Calculated properties

hexagonal Ca3NP (space group #194)
functional: r²SCAN50
cell volume (Z = 2): 212.1 Å³
volume per atom: 21.21 Å³